- orthorhombic TaPdPt₂ in Pmmn: DFT-LDA volume 14.9 Å³/atom
- cubic HfFeIrAl in F-43m: r2SCAN meta-GGA elastic constant (C11) 378 GPa, elastic constant (C12) 135 GPa, elastic constant (C44) 133 GPa